Simulation summary

Q: What does DFT (r2SCAN) give for Sr3La3AgCo7O21 (R3)?
A: The net magnetic moment is 17.00 μB/formula unit.

Q: What does DFT-LDA give for WMoBi2Cl2 (No. 187)?
A: The total spin moment is 0.00 μB/formula unit.

Task: estimate the DFT (r2SCAN) result for LaTiBN (No. 129) (remark: another spin order may be lower).
Answer: magnetic moment 1.54 μB per formula unit

Q: What does DFT (PBE) give for HfF4 (hafnium tetrafluoride) (No. 139)?
A: The magnetic moment is 0.00 μB per formula unit.

Q: What does r2SCAN-L give for Mn3B4 (Immm)?
A: The total spin moment is 5.76 μB per formula unit.

Task: estimate the r2SCAN+rVV10 result for TiV4B4P3 (No. 38).
Answer: magnetic moment 0.00 μB per formula unit

Q: What does r2SCAN+rVV10 give for MoVTe2Se2 (No. 156) (remark: another spin order may be lower)?
A: The net magnetic moment is 0.99 μB/formula unit.

Task: estimate the DFT (r2SCAN) result for Ni4OsIr3 (P-4m2).
Answer: magnetic moment 0.00 μB/formula unit

Task: estimate the r2SCAN+U result for Tl2Ti2O5 (C2/c).
Answer: total spin moment 0.00 μB/formula unit

Q: What does DFT (PBEsol) give for CoAl (cobalt aluminide) (No. 12)?
A: The total magnetic moment is 0.45 μB/formula unit.

Q: What does DFT (r2SCAN) give for Ca4CdO5 (No. 87)?
A: The magnetic moment is 0.00 μB/formula unit.

Q: What does r2SCAN+rVV10 give for MnNb2S4 (No. 9)?
A: The magnetic moment per formula unit is 0.00 μB.